At the r²SCAN with spin-orbit coupling, self-consistent level, Mn2CoPo3 (P6_3/mcm, hexagonal) shows a magnetic anisotropy energy density K calculated self-consistently with r²SCAN of 12.40 MJ/m³ and a magnetocrystalline anisotropy energy (MAE) per magnetic atom from self-consistent r²SCAN calculations of 3.834 meV.